Calculated properties

Crystal & Symmetry & Case & Method & Remark & Lowest optical phonon at the zone centre (negative if imaginary) [cm⁻¹] \\
\hline
BTi2 & R-3m & - & SOGGA & - & 261.3 \\
IrSiTa & F-43m & - & WC & - & 200.1 \\
MoRu3V2 & P4/mmm & - & PBEsol & - & 93.28 \\
BaZn2GaSn & I4mm & - & HSE06 & - & 47.56 \\
Cd2Hg3S2Te3 & R3m & - & PBEsol & - & 16.57 \\
MgMo2O4 & Fd-3m & 6 GPa & r²SCAN & - & -541.1 \\
AlAs2B & Pmm2 & (001) biaxial strain, ε∥ = +3%, ε⊥ = 0 & r²SCAN & - & 85.46 \\
L12 GeMn3 & Pm-3m & - & HISS & doubtful & 148.0 \\
Cu2Mo & P6/mmm & - & EAM (force field) & - & -51.88 \\
FeNi3Al4 & P4/mmm & -1.2% biaxial strain in the (100) plane & HSE06 & - & 126.8 \\
Ag3F7Zr & Cm & - & r²SCAN & - & 19.39 \\
AlCuIrPd & F-43m & -0.5% axial strain in the [110] direction & PBEsol & - & 153.7 \\